Calculated properties

[r2SCAN+U] Mn2SiF8 [C2/m]: largest sphere-integrated spin magnetisation = 4.25 μ_B
[r²SCAN] Y2Fe3Si [P6_3/mmc]: largest sphere-integrated spin magnetisation = 2.56 μ_B, energy of the most stable non-altermagnetic spin configuration with respect to the most stable altermagnetic one = -302 meV per magnetic atom
[r²SCAN] VNiAs [Pnma]: largest sphere-integrated spin magnetisation = 1.80 μ_B, energy of the most stable non-altermagnetic spin configuration with respect to the most stable altermagnetic one = -57 meV per magnetic atom
[r²SCAN] NpBe13 [Fm-3c]: largest sphere-integrated spin magnetisation = 3.54 μ_B; vs experiment: ordered moment 1.16 μB (NaZn13 type, for Np, first of two moments, noncollinear, neutron diffraction)
[r²SCAN] TlMnScS3 [Cmcm]: largest sphere-integrated spin magnetisation = 3.90 μ_B
[r2SCAN+rVV10] CuC2S2O6F6 (copper(II) triflate) [P-1]: largest sphere-integrated spin magnetisation = 0.74 μ_B
[r²SCAN] ZrMnPd6 [P4/mmm]: largest sphere-integrated spin magnetisation = 4.26 μ_B
[r²SCAN] Ag2MnCr2Se6 [C2/m]: largest sphere-integrated spin magnetisation = 3.43 μ_B
[r²SCAN] LaSc3 [P-6m2]: largest sphere-integrated spin magnetisation = 0.36 μ_B
[r²SCAN] EuPdGe [P21/c]: largest sphere-integrated spin magnetisation = 6.77 μ_B, energy of the most stable non-altermagnetic spin configuration with respect to the most stable altermagnetic one = -4.0 meV per magnetic atom
[r²SCAN] NaO2 [Pnnm]: largest sphere-integrated spin magnetisation = 0.31 μ_B, energy of the most stable non-altermagnetic spin configuration with respect to the most stable altermagnetic one = -11 meV per magnetic atom
[r²SCAN] MgFe2CoC [P4/mmm]: largest sphere-integrated spin magnetisation = 2.25 μ_B